At the DFT-r2SCAN level, Eu2Ta2O7 (space group Cmcm) shows a plasma frequency of 0.95 eV, a rms Fermi velocity of 0.94 ×10⁵ m/s, a resistivity times mean free path of 100 ×10⁻¹⁶ Ω m², a lowest plasma frequency of 0.16 eV, a highest plasma frequency of 1.50 eV and a resistivity times mean free path along best axis of 45.4 ×10⁻¹⁶ Ω m².
At the DFT-r2SCAN level, CaLaPdSi2 (space group C2/m) shows a plasma frequency of 2.65 eV, a rms Fermi velocity of 3.60 ×10⁵ m/s, a resistivity times mean free path of 27.2 ×10⁻¹⁶ Ω m², a lowest plasma frequency of 2.06 eV, a highest plasma frequency of 3.23 eV and a resistivity times mean free path along best axis of 19.8 ×10⁻¹⁶ Ω m².
According to DFT-r2SCAN, ScNiP (space group P21/m) has a plasma frequency of 1.33 eV, a rms Fermi velocity of 2.21 ×10⁵ m/s, a resistivity times mean free path of 66.3 ×10⁻¹⁶ Ω m², a lowest plasma frequency of 0.96 eV, a highest plasma frequency of 1.64 eV and a resistivity times mean free path along best axis of 42.4 ×10⁻¹⁶ Ω m².
According to DFT-r2SCAN, the Hf-Co compound Hf4Co (space group I4/m) has a plasma frequency of 3.33 eV, a rms Fermi velocity of 2.92 ×10⁵ m/s, a resistivity times mean free path of 14.0 ×10⁻¹⁶ Ω m², a lowest plasma frequency of 3.00 eV, a highest plasma frequency of 3.91 eV and a resistivity times mean free path along best axis of 10.4 ×10⁻¹⁶ Ω m².
At the DFT-r2SCAN level, the Ca-Cu-Sn compound Ca6Cu2Sn (space group Immm) shows a plasma frequency of 1.71 eV, a rms Fermi velocity of 2.68 ×10⁵ m/s, a resistivity times mean free path of 49.2 ×10⁻¹⁶ Ω m², a lowest plasma frequency of 1.60 eV, a highest plasma frequency of 1.77 eV and a resistivity times mean free path along best axis of 44.4 ×10⁻¹⁶ Ω m².
According to DFT-r2SCAN, SrPt5 (space group P6/mmm) has a plasma frequency of 4.70 eV, a rms Fermi velocity of 5.47 ×10⁵ m/s, a resistivity times mean free path of 13.1 ×10⁻¹⁶ Ω m², a lowest plasma frequency of 4.44 eV, a highest plasma frequency of 5.19 eV and a resistivity times mean free path along best axis of 10.1 ×10⁻¹⁶ Ω m².
According to DFT-r2SCAN, the Mg-Ti-Rh compound MgTi3Rh4 (space group R-3m) has a plasma frequency of 3.64 eV, a rms Fermi velocity of 2.59 ×10⁵ m/s, a resistivity times mean free path of 10.4 ×10⁻¹⁶ Ω m², a lowest plasma frequency of 3.44 eV, a highest plasma frequency of 3.73 eV and a resistivity times mean free path along best axis of 10.0 ×10⁻¹⁶ Ω m².
According to DFT-r2SCAN, the zirconium zinc nitride Zr6ZnN (space group P-1) has a plasma frequency of 2.55 eV, a rms Fermi velocity of 2.49 ×10⁵ m/s, a resistivity times mean free path of 20.5 ×10⁻¹⁶ Ω m², a lowest plasma frequency of 2.09 eV, a highest plasma frequency of 2.82 eV and a resistivity times mean free path along best axis of 17.5 ×10⁻¹⁶ Ω m².
According to DFT-r2SCAN, the Ir-Cu-Sn compound Ir2CuSn4 (space group R-3m) has a plasma frequency of 5.49 eV, a rms Fermi velocity of 7.89 ×10⁵ m/s, a resistivity times mean free path of 13.1 ×10⁻¹⁶ Ω m², a lowest plasma frequency of 3.71 eV, a highest plasma frequency of 6.19 eV and a resistivity times mean free path along best axis of 10.4 ×10⁻¹⁶ Ω m².
At the DFT-r2SCAN level, ZrCoGe3 (space group Cmmm) shows a plasma frequency of 3.51 eV, a rms Fermi velocity of 5.13 ×10⁵ m/s, a resistivity times mean free path of 21.5 ×10⁻¹⁶ Ω m², a lowest plasma frequency of 2.20 eV, a highest plasma frequency of 4.14 eV and a resistivity times mean free path along best axis of 15.1 ×10⁻¹⁶ Ω m².
At the DFT-r2SCAN level, the Hf-Pd-Cu compound Hf2Pd9Cu (space group P4/mmm) shows a plasma frequency of 3.77 eV, a rms Fermi velocity of 3.98 ×10⁵ m/s, a resistivity times mean free path of 16.9 ×10⁻¹⁶ Ω m², a lowest plasma frequency of 2.10 eV, a highest plasma frequency of 4.38 eV and a resistivity times mean free path along best axis of 13.5 ×10⁻¹⁶ Ω m².
According to DFT-r2SCAN, the Zr-Mn-Cu compound Zr4MnCu3 (space group P4/mmm) has a plasma frequency of 4.02 eV, a rms Fermi velocity of 4.29 ×10⁵ m/s, a resistivity times mean free path of 14.2 ×10⁻¹⁶ Ω m², a lowest plasma frequency of 3.08 eV, a highest plasma frequency of 4.41 eV and a resistivity times mean free path along best axis of 11.6 ×10⁻¹⁶ Ω m².
According to DFT-r2SCAN, YPdPtAl (space group P-3m1) has a plasma frequency of 4.74 eV, a rms Fermi velocity of 5.59 ×10⁵ m/s, a resistivity times mean free path of 13.5 ×10⁻¹⁶ Ω m², a lowest plasma frequency of 3.59 eV, a highest plasma frequency of 5.21 eV and a resistivity times mean free path along best axis of 11.6 ×10⁻¹⁶ Ω m².
At the DFT-r2SCAN level, the neptunium beryllium phosphide NpBeP (space group P63/mmc) shows a plasma frequency of 2.38 eV, a rms Fermi velocity of 3.20 ×10⁵ m/s, a resistivity times mean free path of 30.4 ×10⁻¹⁶ Ω m², a lowest plasma frequency of 2.02 eV, a highest plasma frequency of 2.54 eV and a resistivity times mean free path along best axis of 27.1 ×10⁻¹⁶ Ω m².
At the DFT-r2SCAN level, the hafnium iridium selenide Hf6IrSe2 (space group P-62m) shows a plasma frequency of 3.54 eV, a rms Fermi velocity of 4.31 ×10⁵ m/s, a resistivity times mean free path of 17.7 ×10⁻¹⁶ Ω m², a lowest plasma frequency of 1.77 eV, a highest plasma frequency of 5.59 eV and a resistivity times mean free path along best axis of 7.25 ×10⁻¹⁶ Ω m².
According to DFT-r2SCAN, the calcium magnesium platinum germanide Ca2MgPt2Ge3 (space group Cm) has a plasma frequency of 3.77 eV, a rms Fermi velocity of 5.71 ×10⁵ m/s, a resistivity times mean free path of 21.2 ×10⁻¹⁶ Ω m², a lowest plasma frequency of 2.85 eV, a highest plasma frequency of 4.76 eV and a resistivity times mean free path along best axis of 13.5 ×10⁻¹⁶ Ω m².
At the DFT-r2SCAN level, the La-Mg-Pd compound La3MgPd12 (space group P4/mmm) shows a plasma frequency of 3.65 eV, a rms Fermi velocity of 4.34 ×10⁵ m/s, a resistivity times mean free path of 19.6 ×10⁻¹⁶ Ω m², a lowest plasma frequency of 2.91 eV, a highest plasma frequency of 3.96 eV and a resistivity times mean free path along best axis of 16.2 ×10⁻¹⁶ Ω m².
At the DFT-r2SCAN level, the nickel zinc boride Ni6ZnB2 (space group Immm) shows a plasma frequency of 2.74 eV, a rms Fermi velocity of 2.41 ×10⁵ m/s, a resistivity times mean free path of 17.3 ×10⁻¹⁶ Ω m², a lowest plasma frequency of 2.43 eV, a highest plasma frequency of 3.10 eV and a resistivity times mean free path along best axis of 15.0 ×10⁻¹⁶ Ω m².
At the DFT-r2SCAN level, Sc2InSn (space group P4/mmm) shows a plasma frequency of 4.38 eV, a rms Fermi velocity of 5.38 ×10⁵ m/s, a resistivity times mean free path of 14.9 ×10⁻¹⁶ Ω m², a lowest plasma frequency of 3.79 eV, a highest plasma frequency of 4.65 eV and a resistivity times mean free path along best axis of 13.7 ×10⁻¹⁶ Ω m².
According to DFT-r2SCAN, the Co-Rh-Pt compound Co2Rh5Pt5 (space group C2/m) has a plasma frequency of 4.75 eV, a rms Fermi velocity of 3.37 ×10⁵ m/s, a resistivity times mean free path of 8.51 ×10⁻¹⁶ Ω m², a lowest plasma frequency of 4.35 eV, a highest plasma frequency of 5.12 eV and a resistivity times mean free path along best axis of 7.72 ×10⁻¹⁶ Ω m².
According to DFT-r2SCAN, the Mn-Rh-Ir compound Mn2RhIr6 (space group C2/m) has a plasma frequency of 3.09 eV, a rms Fermi velocity of 2.40 ×10⁵ m/s, a resistivity times mean free path of 13.8 ×10⁻¹⁶ Ω m², a lowest plasma frequency of 2.90 eV, a highest plasma frequency of 3.30 eV and a resistivity times mean free path along best axis of 12.4 ×10⁻¹⁶ Ω m².
At the DFT-r2SCAN level, the Mg-Ni-Rh compound MgNi4Rh (space group F-43m) shows a plasma frequency of 4.19 eV, a rms Fermi velocity of 2.63 ×10⁵ m/s, a resistivity times mean free path of 10.3 ×10⁻¹⁶ Ω m² and a spin polarisation of current of 45 %.
At the r2SCAN+rVV10 level, Ra4PoI5 (space group Immm) shows a plasma frequency of 1.73 eV, a rms Fermi velocity of 4.10 ×10⁵ m/s, a resistivity times mean free path of 74.8 ×10⁻¹⁶ Ω m², a lowest plasma frequency of 0.71 eV, a highest plasma frequency of 2.12 eV and a resistivity times mean free path along best axis of 52.3 ×10⁻¹⁶ Ω m².
According to DFT-r2SCAN, Mg2Pd3Au (space group Cmmm) has a plasma frequency of 6.00 eV, a rms Fermi velocity of 9.49 ×10⁵ m/s, a resistivity times mean free path of 13.4 ×10⁻¹⁶ Ω m², a lowest plasma frequency of 5.29 eV, a highest plasma frequency of 6.90 eV and a resistivity times mean free path along best axis of 10.7 ×10⁻¹⁶ Ω m².